the study of a defect in HSE06 (with r2SCAN's lattice and size correction) predicts that As on Hf's site in HfZrO4 [P-1] has a defect's donor level by HSE06, below the conduction-band bottom of 3.13 eV, a defect's acceptor level by HSE06, above the valence-band top of 2.30 eV and a defect's deepest level by HSE06, from the nearer band edge of 2.30 eV.
the study of a defect in HSE06 (with r2SCAN+rVV10's lattice and size correction) gives a Cl monovacancy in Cl4 Se1 W1 [I4] a defect's donor level by HSE06, below the conduction-band bottom of 0.92 eV and a distance of the anion vacancy's deepest level from a band edge, by HSE06 of 0.92 eV.